With PET-OMat-S (machine-learned potential), we obtain for A15 Nb3Al a unit-cell volume of 141.7 Å³ and a number of atoms in the cell of 8.
Calculations on tetragonal TiV3C4 (space group No. 139) with r2SCAN yield a unit-cell volume (Z = 2) of 146.9 Å³.